r²SCAN gives IrTl$_{3}$Na$_{3}$O$_{8}$ in R$\bar{3}$m, rhombohedral a calculated full band gap of the gapped spin channel of 0.91 eV.
r²SCAN predicts that Pu$_{3}$SrBa$_{4}$O$_{12}$ in Im$\bar{3}$m, cubic has a calculated full band gap of the gapped spin channel of 3.37 eV.
r2SCAN+U gives CrCu$_{3}$F$_{8}$ in C2, monoclinic a calculated full band gap of the gapped spin channel of 3.32 eV.
r²SCAN predicts that PuNp$_{6}$O$_{12}$ in R$\bar{3}$, rhombohedral has a calculated full band gap of the gapped spin channel of 4.26 eV.